Calculated properties

Compound	Space group	System	Functional	Remark	Result
Hf3GeO8	No. 215	hole carriers	r²SCAN with spin–orbit coupling	The holes are so heavy that they may hop rather than move in bands, which the calculation assumes	Seebeck coefficient at 900 K (doping 1e+18 per cm³) 911 μV/K; Seebeck coefficient at 900 K (doping 1e+19 per cm³) 713 μV/K; Seebeck coefficient at 900 K (doping 1e+20 per cm³) 514 μV/K; Seebeck coefficient at 900 K (doping 1e+21 per cm³) 314 μV/K
Ge3Te2Se	No. 164	n-type conduction	r²SCAN with spin–orbit coupling	The undoped crystal's own electrons and holes change the coefficient by 10 μV/K or more up to 10¹⁸ per cm³ at 300 K, up to 10¹⁹ at 600 K and up to 10²⁰ at 900 K, and the second set's often at heavier doping and lower temperature too. Those values, of which some even have their sign reversed, hang on the gap, and on giving electrons and holes the same relaxation time. r2SCAN usually makes a gap too narrow. HSE06 gives these bands a gap of 0.29 eV	Seebeck coefficient at 900 K (doping 1e+18 per cm³) 40 μV/K; Seebeck coefficient at 900 K (doping 1e+19 per cm³) -14 μV/K; Seebeck coefficient at 900 K (doping 1e+20 per cm³) -262 μV/K; Seebeck coefficient at 900 K (doping 1e+21 per cm³) -174 μV/K
InCuSrS3	No. 11	n-type conduction	HSE06 with spin–orbit coupling	-	Seebeck coefficient at 900 K (doping 1e+18 per cm³) -530 μV/K; Seebeck coefficient at 900 K (doping 1e+19 per cm³) -338 μV/K; Seebeck coefficient at 900 K (doping 1e+20 per cm³) -187 μV/K; Seebeck coefficient at 900 K (doping 1e+21 per cm³) -111 μV/K
ZrBa6S8	No. 225	hole carriers	HSE06 with spin–orbit coupling	-	Seebeck coefficient at 900 K (doping 1e+18 per cm³) 795 μV/K; Seebeck coefficient at 900 K (doping 1e+19 per cm³) 596 μV/K; Seebeck coefficient at 900 K (doping 1e+20 per cm³) 398 μV/K; Seebeck coefficient at 900 K (doping 1e+21 per cm³) 203 μV/K
InBiSe3	No. 36	hole carriers	HSE06 with spin–orbit coupling	-	Seebeck coefficient at 900 K (doping 1e+18 per cm³) 688 μV/K; Seebeck coefficient at 900 K (doping 1e+19 per cm³) 500 μV/K; Seebeck coefficient at 900 K (doping 1e+20 per cm³) 306 μV/K; Seebeck coefficient at 900 K (doping 1e+21 per cm³) 128 μV/K
Al2Ag2SeS3	No. 5	n-type conduction	HSE06 with spin–orbit coupling	-	Seebeck coefficient at 900 K (doping 1e+18 per cm³) -447 μV/K; Seebeck coefficient at 900 K (doping 1e+19 per cm³) -254 μV/K; Seebeck coefficient at 900 K (doping 1e+20 per cm³) -96 μV/K
WZnO4	No. 14	hole carriers	r²SCAN with spin–orbit coupling	The undoped crystal's own electrons and holes change the coefficient by 10 μV/K or more up to 10¹⁸ per cm³ at 900 K, and the second set's often at heavier doping and lower temperature too. Those values hang on the gap, and on giving electrons and holes the same relaxation time. r2SCAN usually makes a gap too narrow. HSE06 gives these bands a gap of 2.03 eV	Seebeck coefficient at 900 K (doping 1e+18 per cm³) 618 μV/K; Seebeck coefficient at 900 K (doping 1e+19 per cm³) 470 μV/K; Seebeck coefficient at 900 K (doping 1e+20 per cm³) 283 μV/K; Seebeck coefficient at 900 K (doping 1e+21 per cm³) 146 μV/K
frankdicksonite (BaF2)	-	n-type conduction	HSE06 with spin–orbit coupling	-	Seebeck coefficient at 900 K (doping 1e+18 per cm³) -556 μV/K; Seebeck coefficient at 900 K (doping 1e+19 per cm³) -360 μV/K; Seebeck coefficient at 900 K (doping 1e+20 per cm³) -181 μV/K; Seebeck coefficient at 900 K (doping 1e+21 per cm³) -112 μV/K
PdLa2BaO5	No. 127	n-type conduction	HSE06 with spin–orbit coupling	-	Seebeck coefficient at 900 K (doping 1e+18 per cm³) -832 μV/K; Seebeck coefficient at 900 K (doping 1e+19 per cm³) -633 μV/K; Seebeck coefficient at 900 K (doping 1e+20 per cm³) -434 μV/K; Seebeck coefficient at 900 K (doping 1e+21 per cm³) -233 μV/K
TbN	Fm-3m	holes	r²SCAN with spin–orbit coupling	The undoped crystal's own electrons and holes change the coefficient by 10 μV/K or more up to 10¹⁹ per cm³ at 600 K and up to 10²⁰ at 900 K, and the second set's often at heavier doping and lower temperature too. Those values, of which some even have their sign reversed, hang on the gap, and on giving electrons and holes the same relaxation time. r2SCAN usually makes a gap too narrow. In the DFT code and without spin-orbit coupling, HSE06 gives these bands a gap of 0.79 eV	Seebeck coefficient at 900 K (doping 1e+18 per cm³) -108 μV/K; Seebeck coefficient at 900 K (doping 1e+19 per cm³) -1 μV/K; Seebeck coefficient at 900 K (doping 1e+20 per cm³) 282 μV/K; Seebeck coefficient at 900 K (doping 1e+21 per cm³) 167 μV/K
BiGeTe3	No. 162	n-type conduction	r²SCAN with spin–orbit coupling	The undoped crystal's own electrons and holes change the coefficient by 10 μV/K or more up to 10¹⁸ per cm³ at 300 K, up to 10¹⁹ at 600 K and up to 10¹⁹ at 900 K, and the second set's often at heavier doping and lower temperature too. Those values hang on the gap, and on giving electrons and holes the same relaxation time. r2SCAN usually makes a gap too narrow. HSE06 gives these bands a gap of 0.08 eV	Seebeck coefficient at 900 K (doping 1e+18 per cm³) -60 μV/K; Seebeck coefficient at 900 K (doping 1e+19 per cm³) -117 μV/K; Seebeck coefficient at 900 K (doping 1e+20 per cm³) -157 μV/K
rhombohedral Ca3SiO5	R3m	electrons	r²SCAN with spin–orbit coupling	-	Seebeck coefficient at 900 K (doping 1e+18 per cm³) -555 μV/K; Seebeck coefficient at 900 K (doping 1e+19 per cm³) -358 μV/K; Seebeck coefficient at 900 K (doping 1e+20 per cm³) -173 μV/K
ScLiSiO4	No. 62	hole carriers	r²SCAN with spin–orbit coupling	-	Seebeck coefficient at 900 K (doping 1e+18 per cm³) 825 μV/K; Seebeck coefficient at 900 K (doping 1e+19 per cm³) 626 μV/K; Seebeck coefficient at 900 K (doping 1e+20 per cm³) 428 μV/K; Seebeck coefficient at 900 K (doping 1e+21 per cm³) 227 μV/K
cubic ZrPbO3	No. 221	hole carriers	HSE06 with spin–orbit coupling	-	Seebeck coefficient at 900 K (doping 1e+18 per cm³) 790 μV/K; Seebeck coefficient at 900 K (doping 1e+19 per cm³) 593 μV/K; Seebeck coefficient at 900 K (doping 1e+20 per cm³) 398 μV/K; Seebeck coefficient at 900 K (doping 1e+21 per cm³) 224 μV/K
V2O5	No. 9	hole carriers	HSE06 with spin–orbit coupling	-	Seebeck coefficient at 900 K (doping 1e+18 per cm³) 794 μV/K; Seebeck coefficient at 900 K (doping 1e+19 per cm³) 595 μV/K; Seebeck coefficient at 900 K (doping 1e+20 per cm³) 397 μV/K; Seebeck coefficient at 900 K (doping 1e+21 per cm³) 202 μV/K
Bi4Ca3Ba2	No. 14	hole carriers	HSE06 with spin–orbit coupling	-	Seebeck coefficient at 900 K (doping 1e+18 per cm³) 142 μV/K; Seebeck coefficient at 900 K (doping 1e+19 per cm³) 170 μV/K; Seebeck coefficient at 900 K (doping 1e+20 per cm³) 184 μV/K; Seebeck coefficient at 900 K (doping 1e+21 per cm³) 42 μV/K